Simulation summary

MnSc3Se6 in R3 by r2SCAN -> Drude plasma energy ħΩ_p 1.31 eV, Fermi-surface rms average of vF 1.96 ×10⁵ m/s, ρλ 59.3 ×10⁻¹⁶ Ω m², ħω_p,min 1.22 eV, maximum plasma frequency 1.47 eV, ρλ product along the best axis 47.9 ×10⁻¹⁶ Ω m²
amorphous ZrO2 covered by HfRe by r2SCAN (remark: a learned potential made the glass) -> metal work function after separation from the dielectric 3.62 eV, work of adhesion Wad for rigid separation 4.24 J m-2
CaCuSn2 in Cmcm by r2SCAN -> λ at the reflectance dip 470 nm, reflectivity at the bottom of the spectral dip 49 %
(001)-oriented orthorhombic BaNb2O6 surface in C2221, a half layer of Ba2O2 termination above 3 O, from the bulk band edges by r2SCAN -> E_vac − E_CBM 2.33 eV
AsP5 in Cm, P-site O, at (0.26, 0, 0.14) on Wyckoff site 2a, growth optimized to form this defect by r²SCAN+rVV10 with HSE06 band edges -> formation energy at the VBM for charge state -1 2.55 eV
V3Cu2N in P4132 by r2SCAN -> bare conduction-electron plasma energy Ep 2.29 eV, lowest-energy plasmon 14.21 eV, −Re(ε)/Im(ε) at a wavelength of 633 nm 0.04, total solar absorptance of an opaque surface 40 %, visible light transmittance of a 10 nm film 18 %, mean imaginary dielectric constant ε₂ due to interband transitions at wavelengths of 800 to 2500 nm 44
LaNNiZn in P4/nmm by r2SCAN -> hyperbolic bandwidth 0.00 eV, mean imaginary dielectric constant ε₂ due to interband transitions at wavelengths of 800 to 2500 nm 16
Mg2O7Te2 in Cm by r2SCAN -> me* (DOS) 1.3 m_e, effective conduction band density of states (300 K) 3.7e+19 cm^-3, energy difference between the first and second conduction bands 1.78 eV, hole mass 2.2 m_e, m*_DOS,h 5.5 m_e, NV (300 K) 3.2e+20 cm^-3
(001)-oriented H10Mn3N4O2S8Sb4 surface in P-1, Sb termination above S, S, Sb and S, from the bulk band edges by r²SCAN+rVV10 -> surface ionization potential 5.31 eV
ordered TaV2As0.5P2.5 in Cm by vdW-DF3-opt2 (remark: doubtful: it includes the strain energy of another functional's geometry) -> ΔHf -0.82 eV atom⁻¹
F6KSbTl2 in P21/c by r2SCAN -> nearest-neighbour Sb–F distance 2.20 Å, nearest-neighbour K–F distance 2.61 Å, nearest-neighbour Tl–F distance 2.74 Å
C2H10Ce2F10N2 in C2/c, neutral N vacancy, N-rich by r²SCAN+rVV10 -> unrelaxed formation energy E_f 9.62 eV